Formula, Symmetry, Functional, Electron-phonon coupling parameter λel-ph
TiMoB, "Cmcm, no. 63", linear response in PBEsol, 0.29
Y2ReRu3, "P63/mmc, no. 194", linear response in PBEsol, 0.85
YScIr2, "P4/mmm, no. 123", linear response in PBEsol, 0.08
LaPdSn, "P-62m, no. 189", linear response in PBEsol, 0.16
Ti6PdSb, "Pm-3, no. 200", linear response in PBEsol, 0.52
SrTl3, "P63/mmc, no. 194", linear response in PBEsol, 0.92
BH, "Fmmm, no. 69", linear response in r²SCAN, 0.22
β1-NiZn, -, linear response in PBEsol, 0.12